Formula, Space group, Theory, Result
Sr2InHfO6, P21/c, r2SCAN, energy above the hull (EAH) 106 meV atom⁻¹; atomization energy per atom 5.76 eV atom⁻¹; total density of states (TDOS) at E_F 0.65 per eV per atom; bare electronic specific heat coefficient γ 15.2 mJ/(mol K²); mass density 6.74 g/cm³; SOC-corrected formation energy -2.819 eV atom⁻¹
hexagonal Ni6ZnSn, P-6m2, r2SCAN, energy above the hull (EAH) 33 meV atom⁻¹; total density of states (TDOS) at E_F 0.68 per eV per atom; bare electronic specific heat coefficient γ 12.80 mJ/(mol K²); mass density 9.38 g/cm³; SOC-corrected formation energy -0.097 eV atom⁻¹
La3PdSn3, C2/m, r2SCAN, energy above the hull (EAH) 14 meV atom⁻¹; atomization energy per atom 4.60 eV atom⁻¹; total density of states (TDOS) at E_F 0.61 per eV per atom; bare electronic specific heat coefficient γ 10.01 mJ/(mol K²); mass density 7.18 g/cm³; SOC-corrected formation energy -0.936 eV atom⁻¹
monoclinic GaAlS3, Cc, r2SCAN, vibrational entropy S_vib at T = 50 K 11.5 J/(mol K); vibrational entropy S_vib at T = 100 K 38.5 J/(mol K); vibrational entropy S_vib at T = 200 K 90.0 J/(mol K); vibrational entropy S_vib at T = 298 K 130.0 J/(mol K); vibrational entropy S_vib at T = 600 K 210.5 J/(mol K); vibrational entropy S_vib at T = 1000 K 272.5 J/(mol K)